First-principles data

At the PBE level, orthorhombic As1 In2 Sb1 [I2_12_12_1, no. 24] shows a conventional cell volume of 1053 Å³ and a number of formula units Z of 8. At the r2SCAN level, orthorhombic Cd2 S1 Se2 Zn1 [Cmc2_1, no. 36] shows a volume of the conventional unit cell (24 atoms) of 609.8 Å³. According to MACE-MPA-0+D3(BJ) (machine-learned potential), corundum-type indium oxide [R-3c, no. 167] has a unit cell volume (hexagonal axes, 30 atoms) of 390.1 Å³. At the r2SCAN level, monoclinic In2 Li2 Se3 Te1 [C2, no. 5] shows a unit cell volume of 447.4 Å³, a number of formula units Z of 2 and a volume per atom of 27.96 Å³. At the r2SCAN+U level, perovskite TlCrO3 shows a cell volume of 221.8 Å³, a number of atoms in the cell of 20 and a volume per atom of 11.09 Å³. At the PBEsol level, tetragonal Au2 Co1 Ni2 [I4mm, no. 107] shows a conventional cell volume of 131.0 Å³ and a number of atoms in the cell of 10. At the r2SCAN+rVV10 level, monoclinic Gd1 Pb4 Te5 [C2/m, no. 12] shows a unit-cell volume of 678.8 Å³ and a number of formula units Z of 2. According to r2SCAN, K2NaTiOF5 [I4mm] has a conventional cell volume (Z = 2) of 286.4 Å³ and a volume per atom of 14.32 Å³. According to r2SCAN+U, Nd4Cu5O11 [C2/m] has a cell volume V of 1057 Å³ and a number of formula units Z of 4. At the r2SCAN level, orthorhombic ZrSi (zirconium monosilicide) [Cmcm, no. 63] shows a unit cell volume (64 atoms) of 1147 Å³ and a volume per atom of 17.92 Å³. At the r2SCAN+D3(BJ) level, Mg2GaPN4 [Pmn21] shows a cell volume V (16 atoms) of 173.6 Å³. According to r2SCAN, TiNi2Si6 [P-3m1] has a volume of the conventional unit cell (9 atoms) of 126.7 Å³. According to PBEsol, monoclinic Bi4 Br1 N1 O4 [C2/m, no. 12] has a unit-cell volume (Z = 2) of 357.6 Å³. According to SevenNet-0 (machine-learned potential), LuBa2Cu3O6 [P4/mmm] has a cell volume of 180.5 Å³ and a number of atoms in the cell of 12. According to r2SCAN+rVV10, monoclinic Cu1 In3 Te5 [Cc, no. 9] has a unit cell volume of 1187 Å³, a number of atoms in the cell of 36 and a volume per atom of 32.98 Å³. According to r2SCAN, Sc8C2N3 [C2/m] has a volume of the conventional unit cell (Z = 2) of 392.1 Å³. At the PET-OMat-S (machine-learned potential) level, rhombohedral Al3 As1 Se3 [R3m, no. 160] shows a volume of the conventional unit cell (hexagonal axes) of 503.5 Å³, a number of formula units Z of 3 and a volume per atom of 23.98 Å³. According to PBE+D3(BJ), orthorhombic Mo1 S8 Sn1 W2 [Pmm2, no. 25] has a conventional cell volume of 223.6 Å³, a number of formula units Z of 1 and a volume per atom of 18.63 Å³. At the AM05 level, hexagonal C1 Cr1 N1 Ru1 [P6_3mc, no. 186] shows a volume of the conventional unit cell (Z = 2) of 70.86 Å³ and a volume per atom of 8.857 Å³. At the HSE06 level, Ca2LaSnN [P4/mmm] shows a unit cell volume of 122.4 Å³, a number of atoms in the cell of 5 and a volume per atom of 24.49 Å³. According to PBEsol, rhombohedral In1 N4 Sc3 [R-3m, no. 166] has a unit cell volume (hexagonal axes) of 276.9 Å³ and a number of formula units Z of 3. At the PBEsol level, AgCl [P63mc] shows a unit cell volume (Z = 2) of 102.1 Å³. At the PBEsol level, YErNi6Si4 [P6/mmm] (remark: not the ground state) shows a volume of the unit cell (12 atoms) of 162.0 Å³. According to r2SCAN, tetragonal Ag1 F6 K1 Rb2 [I4/m, no. 87] has a volume of the unit cell (20 atoms) of 368.2 Å³.